DFT-r2SCAN run on amorphous Al2O3 covered by crystalline Pt3Ir, with 7 O/nm² at the interface (remark: a learned potential made the glass; this method failed its lab check) finished: effective work function = 6.887 eV
DFT-r2SCAN run on AuYOTe in #129 finished: average atomic basin volume of yttrium from Bader analysis = 14.1 Å^3, average atomic basin volume of gold from Bader analysis = 20.9 Å^3, average atomic basin volume of oxygen from Bader analysis = 13.4 Å^3, average atomic basin volume of tellurium from Bader analysis = 33.0 Å^3
r2SCAN+rVV10 run on C10H20N6NiO8S2 in P-1 finished: electric field gradient V_zz at Ni = -17.2 ×10²¹ V/m², EFG asymmetry parameter η at the Ni site = 0.46, magnitude of C_Q(Ni) = 67.6 MHz, highest nuclear quadrupole resonance frequency of nickel = 34.9 MHz, electric field gradient V_zz at S = 19.4 ×10²¹ V/m², EFG asymmetry parameter η at the S site = 0.35
DFT-HSE06 run on In10SnS14 in Pm finished: calculated bandgap = 1.59 eV
DFT-r2SCAN run on Cr4C3N in #25 finished: magnetic moment per atom = 0.00 μB per atom
DD-RSH-CAM run on BeCd3S4 in #215, S antisite on the Cd site (remark: further charges may be stable) finished: (3+/2+) charge transition level above the VBM = 0.50 eV, (3+/2+) charge transition level below the CBM = 2.79 eV, (2+/+) charge transition level above the VBM = 0.76 eV, (2+/+) charge transition level below the CBM = 2.54 eV, (+/0) charge transition level above the VBM = 1.14 eV, (+/0) charge transition level below the CBM = 2.16 eV
DFT-r2SCAN run on In4SnO8 in C2/m finished: m_e* = 0.23 m_e
DFT-r2SCAN run on Ti2NbZn6 in P6/mmm finished: magnetic moment per atom = 0.00 μB per atom
DFT-r2SCAN run on Li2AgRuF8 in Cmmm finished: shortest Ru–F bond length = 1.87 Å, shortest Li–F bond length = 1.92 Å, shortest Ag–F bond length = 2.07 Å
DFT-r2SCAN run on Na2Ca3US6 in C2/m finished: m_e* = 7.60 m_e
PET-OMat-S (machine-learned potential) run on MnBa2O3 in #71, on the lattice of Sr2MnO3 finished: lowest zone-center optical phonon frequency (negative if imaginary) = -157.0 cm⁻¹
r2SCAN shifted to the HSE06 gap run on NaYbCu2F8 in I422 finished: n_∞ = 1.49, high-frequency dielectric constant ε_∞ = 2.21, refractive index n (λ = 589 nm) = 1.50, long-wavelength birefringence = 0.027, birefringence value (Δn) at λ = 589 nm = 0.029, Abbe coefficient = 81